{"formula": "Al2B3N5", "sg": "Imm2", "xc": "PET-OMAD-S (machine-learned potential)", "unit cell volume (20 atoms) [Å³]": 151.2}
{"formula": "Ca3GeS", "sg": "Imma", "xc": "DFT (r2SCAN)", "unit cell volume (20 atoms) [Å³]": 568.5, "volume per atom [Å³]": 28.43}
{"formula": "Mg4Si3GeN8", "sg": "P1, #1", "xc": "PET-MAD-S 1.6 (machine-learned potential)", "cell volume V [Å³]": 174.3, "number of formula units Z": 1}
{"formula": "In2Ga3Al2As7", "sg": "R3m, #160", "xc": "DFT (r2SCAN)", "volume of the unit cell (hexagonal axes) [Å³]": 1024, "number of atoms in the cell": 42}
{"formula": "NdTaO4", "sg": "P2/c, #13", "xc": "DFT (r2SCAN)", "unit cell volume [Å³]": 159.0, "number of formula units Z": 2, "volume per atom [Å³]": 13.25}
{"formula": "BiSc6O12", "sg": "R-3, #148", "xc": "DFT (r2SCAN)", "unit cell volume (hexagonal axes) [Å³]": 671.5, "number of formula units Z": 3}
{"formula": "hcp Au", "xc": "r2SCAN+D3(BJ)", "unit cell volume [Å³]": 34.49, "number of atoms in the cell": 2}
{"formula": "PtPd2Au", "sg": "P4/mmm, #123", "xc": "PET-OMat-S (machine-learned potential)", "unit cell volume (4 atoms) [Å³]": 63.89}
{"formula": "CsCd2Se3", "sg": "C2, #5", "xc": "r2SCAN+rVV10", "conventional cell volume [Å³]": 788.9, "number of atoms in the cell": 24, "volume per atom [Å³]": 32.87}
{"formula": "CaMg7Si8As16", "sg": "P1, #1", "xc": "DFT (r2SCAN)", "cell volume V [Å³]": 763.2, "number of formula units Z": 1}
{"formula": "Ta4ZnGaC2", "sg": "P-6m2, #187", "xc": "DFT (r2SCAN)", "unit-cell volume [Å³]": 113.8, "number of formula units Z": 1}
{"formula": "CaPt3B", "sg": "P-6m2", "xc": "r2SCAN+SOC", "conventional cell volume [Å³]": 77.14, "number of formula units Z": 1}